{"formula": "trigonal V3Ni6ZnGa2", "sg": "P-3m1", "case": "double counting: fixed, bands: pbesol, kelvin: 600", "xc": "PBEsol+DMFT at 600 K with a fixed double counting, paramagnetic", "paramagnet's gap by DMFT [eV]": 0.0, "mass enhancement by DMFT": 1.46, "electronic heat capacity coefficient γ by DMFT, per formula unit [mJ/(mol K²)]": 45.7, "paramagnet's largest lasting local moment along one axis by DMFT [μB]": 0.49, "largest instantaneous local moment along one axis by DMFT [μB]": 1.97}
{"formula": "rhombohedral FeRh3Bi12", "sg": "R-3", "case": "double counting: fixed, kelvin: 600", "xc": "PBEsol+DMFT at 600 K with a fixed double counting, paramagnetic", "paramagnet's gap by DMFT [eV]": 0.0, "mass enhancement by DMFT": 1.60, "electronic heat capacity coefficient γ by DMFT, per formula unit [mJ/(mol K²)]": 40.9, "paramagnet's largest lasting local moment along one axis by DMFT [μB]": 1.20, "largest instantaneous local moment along one axis by DMFT [μB]": 1.98}
{"formula": "hexagonal HfCrAs", "sg": "P-62m", "case": "double counting: fixed, bands: pbesol, kelvin: 600", "xc": "PBEsol+DMFT at 600 K with a fixed double counting, paramagnetic", "paramagnet's gap by DMFT [eV]": 0.0, "mass enhancement by DMFT": 2.86, "electronic heat capacity coefficient γ by DMFT, per formula unit [mJ/(mol K²)]": 21.0, "lasting local moment by DMFT [μB]": 1.67, "instantaneous local moment by DMFT [μB]": 2.58}
{"formula": "rhombohedral Hf2Mn3Ir", "sg": "R-3m", "xc": "r2SCAN+DMFT at 600 K with a fixed double counting, paramagnetic", "paramagnet's gap by DMFT [eV]": 0.0, "largest instantaneous local moment along one axis by DMFT [μB]": 2.43, "lasting local moment by DMFT [μB]": 1.39}
{"formula": "LaCrCoSi2", "sg": "P4/nmm", "case": "double counting: fixed, bands: r2scan, kelvin: 600", "xc": "r2SCAN+DMFT at 600 K with a fixed double counting, paramagnetic", "paramagnet's gap by DMFT [eV]": 0.0}
{"formula": "monoclinic TaVS6", "sg": "Pm", "case": "double counting: fixed, bands: pbesol, kelvin: 600", "xc": "PBEsol+DMFT at 600 K with a fixed double counting, paramagnetic", "paramagnet's gap by DMFT [eV]": 0.0, "paramagnet's largest lasting local moment along one axis by DMFT [μB]": 1.19, "largest instantaneous local moment along one axis by DMFT [μB]": 1.96}
{"formula": "HfTi7MnB18", "sg": "R3m", "case": "double counting: following, bands: r2scan, kelvin: 600", "xc": "r2SCAN+DMFT at 600 K, paramagnetic", "paramagnet's gap by DMFT [eV]": 0.0, "paramagnet's largest lasting local moment along one axis by DMFT [μB]": 1.46, "largest instantaneous local moment along one axis by DMFT [μB]": 2.35}
{"formula": "tetragonal Fe3Ni4Al", "sg": "I4/mmm", "xc": "PBEsol+DMFT at 600 K with a fixed double counting, paramagnetic", "paramagnet's gap by DMFT [eV]": 0.0, "largest instantaneous local moment along one axis by DMFT [μB]": 2.64, "paramagnet's largest lasting local moment along one axis by DMFT [μB]": 2.33}
{"formula": "ScTi2N3", "sg": "P-3m1", "case": "double counting: following, bands: r2scan, kelvin: 600", "xc": "r2SCAN+DMFT at 600 K, paramagnetic", "paramagnet's gap by DMFT [eV]": 0.0, "mass enhancement by DMFT": 1.16, "electronic heat capacity coefficient γ by DMFT, per formula unit [mJ/(mol K²)]": 5.7, "lasting local moment by DMFT [μB]": 0.09, "instantaneous local moment by DMFT [μB]": 1.394}
{"formula": "Li4Fe3CoAs4", "sg": "P-42m", "xc": "r2SCAN+DMFT at 600 K with a fixed double counting, paramagnetic", "paramagnet's gap by DMFT [eV]": 0.0, "largest instantaneous local moment along one axis by DMFT [μB]": 2.25, "paramagnet's largest lasting local moment along one axis by DMFT [μB]": 1.30}
{"formula": "hexagonal Co6Pd3C", "sg": "P6_3/mmc", "case": "double counting: fixed, bands: r2scan, kelvin: 600", "xc": "r2SCAN+DMFT at 600 K with a fixed double counting, paramagnetic", "paramagnet's gap by DMFT [eV]": 0.0, "paramagnet's largest lasting local moment along one axis by DMFT [μB]": 1.00, "largest instantaneous local moment along one axis by DMFT [μB]": 1.68}
{"formula": "Ni8PdS8", "sg": "Fm-3m", "xc": "PBEsol+DMFT at 600 K with a fixed double counting, paramagnetic", "paramagnet's gap by DMFT [eV]": 0.0, "mass enhancement by DMFT": 1.30, "electronic heat capacity coefficient γ by DMFT, per formula unit [mJ/(mol K²)]": 51.6, "largest instantaneous local moment along one axis by DMFT [μB]": 1.08, "paramagnet's largest lasting local moment along one axis by DMFT [μB]": 0.10}